Simulation summary

1. cubic PbS(110)/rhombohedral GeTe(112̄0) stack: r2SCAN+rVV10 with HSE06 band edges band offset VBM(PbS) − VBM(GeTe) -0.580 eV, band offset CBM(PbS) − CBM(GeTe) -0.842 eV